With HSE06+D3(BJ), we obtain for triclinic ordered PtS₁.₅Te₀.₅ (space group P1̄, No. 2) (remark: doubtful: it includes the strain energy of another functional's geometry) a relative energy E_rel (reference: Pm ordering) of 8.522 meV/atom.